First-principles data

1. B2 YCu, at the lattice parameters of YAg: DFT-PBEsol N(E) within ~0.2 eV of EF 0.637 states/eV per atom, average band velocity magnitude at EF 5.403 10⁵ m/s
2. Nb2Zr2CN (P4mm): DFT-PBE N(E) within ~0.2 eV of EF 0.664 states/eV per atom